DFT results

Q: What does PBEsol give for CaRh2Sn7 in I4/mmm?
A: The formation energy from the elements is -0.43 eV/atom.

Task: estimate the r2SCAN+rVV10 result for In1 Sb1 Se4 in C2/m (remark: doubtful: it includes the strain energy of another functional's geometry).
Answer: formation energy from the elements -0.26 eV/atom